Calculated properties

We ran r2SCAN+rVV10 on PtHfTeSe6 (P1) and found that its cell volume V is 1891 Å³ and its number of atoms in the cell is 72.
When gamma-magnesium hydride (Pbcn) is calculated with DFT-PBEsol, the cell volume V is 117.7 Å³ and the number of formula units Z is 4.
When WC-type ZrSe is calculated with r2SCAN+rVV10, the cell volume V (2 atoms) is 39.86 Å³.
When Sb3In2 (P-3m1) is calculated with PET-OMAD-S (machine-learned potential) (remark: doubtful: it relaxed to a cell whose proportions differ from the given one's by over 8%), the cell volume V is 143.6 Å³, the number of formula units Z is 1 and the volume per atom is 28.71 Å³.